Computed values

Compound & Symmetry & System & Method & Remark & Result \\
\hline
TaIr₃(110) [Pm-3m]/BN(0001) [P6₃/mmc] stack & - & - & r²SCAN+rVV10 & this method failed a lab check: work of separation & work of separation per unit area 0.818 J/m^2 \\
Ag₄GeP₁₀ & R3m, No. 160 & - & DFT-r2SCAN & - & silver 4d density of states at the Fermi energy per eV per silver atom 0.031; germanium 4s density of states at the Fermi energy per eV per germanium atom 0.038; germanium 4p density of states at the Fermi energy per eV per germanium atom 0.053; phosphorus 3p density of states at the Fermi energy per eV per phosphorus atom 0.055 \\
K₃CdH₅ & I4/mcm, No. 140 & - & DFT-r2SCAN & - & electric field gradient (EFG) V_zz at cadmium nuclei -3.02 ×10²¹ V/m²; asymmetry parameter η of the Cd EFG tensor 0.00 \\
ZnCm₆Si₂S₁₄ & P3, No. 143 & - & DFT-r2SCAN & - & nearest-neighbour bond length d(Si–S) 2.09 Å; nearest-neighbour bond length d(Zn–S) 2.52 Å; closest curium–sulfur separation 2.78 Å \\
MgThN2 & Pnma & - & DFT-r2SCAN & - & m_e* 0.58 mₑ \\
double perovskite Ba₂MgWO₆ & Fm-3m, No. 225 & tungsten-on-magnesium antisite defect & r²SCAN with HSE06 band edges & - & number of unpaired electrons in the +4 charge state 0.00; number of unpaired electrons in the +3 charge state 1; number of unpaired electrons in the +1 charge state 3; number of unpaired electrons in the 0 charge state 0.00; number of unpaired electrons in the -2 charge state 0.00 \\
KCaVO4 & P21/c & temperature: 300 & DFT-HSE06 & - & lattice thermal conductivity along the c axis at 300 K (BTE, HSE06) 0.81 W m-1 K-1 \\
CrIr₂Al₈ & Immm, No. 71 & - & DFT-r2SCAN & - & logarithmic volume derivative of the magnetic moment 6.12; bulk modulus of elasticity 145 GPa \\
Sb₄Te₄SeS & P2/m, No. 10 & - & r²SCAN+D3(BJ) & - & average distance from the Sb site to its 6 nearest neighbors 2.966 Å \\
SrCaSn₄ & F-43m, No. 216 & - & DFT-r2SCAN & - & volume-normalised absorption cross-section of a small spherical particle in water over 400–700 nm 24 μm²/μm³; volume-normalised absorption cross-section of a small spherical particle in water over 700–1350 nm 1.7 μm²/μm³ \\
P-6m2 NbN(10-10) on R32 Ni3Se2(10-11) & - & - & r²SCAN+rVV10 & - & work of separation per unit area 1.26 J/m^2; minimum distance across the interface d_min 1.97 Å; junction contact potential 0.827 eV \\
Sc₂Rh₃Si₅ & C2/c, No. 15 & - & DFT-r2SCAN & - & CIELAB lightness 74; CIE a* 0.00; b* 2; colour coordinate C* (CIELAB) 2 \\
CuSn4 & P4/mmm & - & DFT-r2SCAN & - & Re(ε) at 633 nm -32; dielectric loss factor ε″ at 633 nm wavelength 15 \\
C26H34Ag2N10O6 & P-1 & - & DFT-HSE06 & - & calculated band gap 4.01 eV \\
Ba₃Pd₃Al & Cmcm, No. 63 & - & DFT-r2SCAN & - & worst-axis resistivity scaling figure of merit ρ_0 × λ 62.7 ×10⁻¹⁶ Ω m² \\
Ti₆ZnAs₂ & P-62m, No. 189 & - & DFT-r2SCAN & - & interband imaginary permittivity ε″ at 3 eV 15; interband imaginary permittivity ε″ at 5 eV 6.7 \\
Hf₄AlC₂Te & P-6m2, No. 187 & - & DFT-PBEsol & - & formation energy -0.80 eV/atom \\
SrCa₂GaN & P4/mmm, No. 123 & - & r²SCAN+rVV10 & - & reflectivity at 450 nm 27 %; reflectivity at 550 nm 26 %; reflectivity at 633 nm 25 %; reflectivity at 650 nm 25 % \\
Ba₂Au₂Bi₃ & C2/m, No. 12 & - & r²SCAN+rVV10 & - & DOS at the Fermi level 0.31 per eV per atom \\
ZrMoN₂ & Pnma, No. 62 & - & DFT (LDA) & - & calculated band gap 0.00 eV \\
CrTcO4Cl & P-1 & - & r²SCAN+U shifted to the HSE06 gap & - & RI at 589 nm (27° from the c axis) 2.57; RI at 589 nm (vibration direction 6° from b) 2.82; n (λ = 589 nm, E at 33° to a) 3.42 \\
Mg₂NiTa₂O₈ & C2/c, No. 15 & - & r²SCAN+U & - & mean atomic spin moment of nickel including its induced spin density 2 μ_B \\
chalcopyrite AgInSe₂ & - & chromium atom occupying an indium lattice site, 1 of 8 replaced & DFT-r2SCAN & - & substitution energy E_sub 0.97 eV \\
La3Zn2Si3 & Cmcm & - & DFT-r2SCAN & - & lanthanum 5d density of states at the Fermi energy per eV per lanthanum atom 1.15; lanthanum 4f density of states at the Fermi energy per eV per lanthanum atom 0.10; zinc 3d density of states at the Fermi energy per eV per zinc atom 0.019; silicon 3p density of states at the Fermi energy per eV per silicon atom 0.30 \\
CoNi₂Ga & P4/mmm, No. 123 & -2% biaxial strain parallel to (001) & DFT-PBEsol & without LO-TO splitting & highest optical phonon frequency at Γ 300 cm^-1 \\
LaPt₄Zn & F-43m, No. 216 & copper atom occupying a platinum lattice site, 1 of 16 replaced & DFT-r2SCAN & - & near-Fermi-level density of states (DOS, window half-width ≈ 0.4 eV) 0.359 states/eV per atom \\
Na₄LiCo₃O₈ & C2/m, No. 12 & - & r²SCAN+U & - & magnetic moment per atom 0.00 Bohr magnetons per atom \\
AgCd₂AlS₄ & I-42m, No. 121 & silicon atom occupying an aluminum lattice site, in the growth limit that most favours this defect & r²SCAN with HSE06 band edges & - & defect formation enthalpy with the Fermi energy at midgap 0.20 eV \\
K₃Cu₃P₂ & R-3m, No. 166 & negative charge carriers (e⁻) & r²SCAN + spin-orbit coupling & - & Seebeck coefficient at 900 K and a carrier concentration of 1e+18 cm⁻³ -680 uV/K; Seebeck coefficient at 900 K and a carrier concentration of 1e+19 cm⁻³ -483 uV/K; Seebeck coefficient at 900 K and a carrier concentration of 1e+20 cm⁻³ -289 uV/K; Seebeck coefficient at 900 K and a carrier concentration of 1e+21 cm⁻³ -122 uV/K \\
BaSrSn₂ & Pmc2₁, No. 26 & - & DFT-r2SCAN & - & C44 16.9 GPa; C55 29.1 GPa; C66 21.6 GPa \\
Ba₂Cu₂HfS₅ & C2/m, No. 12 & T = 300 K & DFT-r2SCAN & - & lattice thermal conductivity κ_L in the a direction 1.5 W m-1 K-1; LTC along the b-axis 3.1 W m-1 K-1; lattice thermal conductivity along the c axis 1.3 W m-1 K-1 \\
Sr2TcO4 & I4/mmm & - & DFT-r2SCAN & - & specific heat c_v at 298 K 0.425 kJ/(kg K) \\